Task: estimate the DFT (PBEsol) result for SrZnIn (space group C2/m).
Answer: mean distance d_avg of the 16 nearest atoms from the Sr site 3.584 Å